Ba3InRuIrO9 (P63mc) / hybrid DFT (HSE06) / calculated bandgap energy 1.45 eV
Ca1 Ga2 Pt1 Rh1 (I$\bar{4}$m2, no. 119) / DFT (r2SCAN) / reflectance at 450 nm 51 % / reflectance at 550 nm 59 % / reflectance at 633 nm 57 % / reflectance at 650 nm 57 %